Task: estimate the r2SCAN + spin-orbit coupling result for CoZr3N (Cmcm).
Answer: magnetization due to electron spin 0.11 T

Task: estimate the r2SCAN + spin-orbit coupling result for MnNi2Au (I4/mmm).
Answer: magnetization due to electron spin 1.08 T

Q: What does r2SCAN + spin-orbit coupling give for Cr4InCuS8 (R3m)?
A: The magnetization due to electron spin is 0.54 T.

Task: estimate the r2SCAN + spin-orbit coupling result for Ga2Co15Ce2 (R-3m).
Answer: magnetization due to electron spin 1.05 T

Task: estimate the r2SCAN + spin-orbit coupling result for CrAsS (Pca2_1).
Answer: magnetization due to electron spin 0.66 T

Q: What does r2SCAN + spin-orbit coupling give for Ni5Rh6Pt (Cmmm)?
A: The magnetization due to electron spin is 0.76 T.

Q: What does r2SCAN + spin-orbit coupling give for Fe3MnAs4 (Pm)?
A: The magnetization due to electron spin is 0.10 T.

Task: estimate the r2SCAN + spin-orbit coupling result for VPtSe4 (Cm).
Answer: magnetization due to electron spin 0.09 T

Q: What does r2SCAN + spin-orbit coupling give for Zr6CoRh (I4/mmm)?
A: The magnetization due to electron spin is 0.10 T.

Task: estimate the r2SCAN + spin-orbit coupling result for NiCo2Fe2 (I4/mmm).
Answer: magnetization due to electron spin 2.18 T

Task: estimate the r2SCAN + spin-orbit coupling result for MnAuZn2 (F-43m).
Answer: magnetization due to electron spin 0.76 T

Task: estimate the r2SCAN + spin-orbit coupling result for KCaCrBr6 (P-31c).
Answer: magnetization due to electron spin 0.12 T